Simulation summary

| Formula | Symmetry | Method | Result |
|---|---|---|---|
| cobalt metastannate | R-3 | r2SCAN+U | C11 312 GPa; C12 161 GPa; C13 108 GPa; C33 229 GPa; C44 53.0 GPa; C14 10.2 GPa |
| Pt4B3 | C2/c | r²SCAN | C46 23.7 GPa |
| TbPS | Pnma | r²SCAN | C44 45.7 GPa; C55 46.0 GPa; C66 49.9 GPa |
| Zr6MnAl2 | P-62m | r²SCAN | C11 165 GPa; C12 56.5 GPa; C13 64.3 GPa; C33 109 GPa; C44 49.3 GPa |
| Y5Nb2O12 | C2/m | r²SCAN | C44 59.3 GPa; C55 77.4 GPa; C66 60.8 GPa; C15 -4.8 GPa; C25 2.0 GPa; C35 2.4 GPa |
| Pd3Pt3Ag2 | C2/m | r²SCAN | C44 69.7 GPa; C55 75.4 GPa; C66 23.1 GPa; C15 0.9 GPa; C25 -3.2 GPa; C35 -6.7 GPa |
| Y2FeCuC | P4/mmm | r²SCAN | C11 214 GPa; C12 37.5 GPa; C13 29.6 GPa; C33 278 GPa; C44 37.5 GPa; C66 40.9 GPa |
| BiTaF8 | P2_1/m | r2SCAN+rVV10 | C46 -2.2 GPa |
| Ba2Mg2P3 | C2/m | r2SCAN+rVV10 | C44 34.8 GPa; C55 35.7 GPa; C66 32.1 GPa; C15 -4.9 GPa; C25 4.8 GPa; C35 -0.6 GPa |
| TaMoAs4 | Cm | r²SCAN | C46 18.4 GPa |
| CaZnPb | P6_3mc | r²SCAN | C11 98.1 GPa; C12 35.9 GPa; C13 22.3 GPa; C33 70.3 GPa; C44 42.1 GPa |
| oP10-chromium tetraboride | - | r²SCAN | C44 270 GPa; C55 296 GPa; C66 271 GPa |
| Sr6Te3SeS2 | C2/m | r2SCAN+rVV10 | C46 10.4 GPa |
| Hf3ZrPt4 | Pm | r²SCAN | C11 260 GPa; C12 170 GPa; C13 148 GPa; C22 283 GPa; C23 158 GPa; C33 213 GPa |
| LaV2Al20 | Fd-3m | r²SCAN | C11 180 GPa; C12 57.3 GPa; C44 71.7 GPa |
| brüggenite (Ca(IO3)2·H2O) | - | r²SCAN | C11 74.5 GPa; C12 21.5 GPa; C13 24.2 GPa; C22 64.2 GPa; C23 15.8 GPa; C33 57.1 GPa |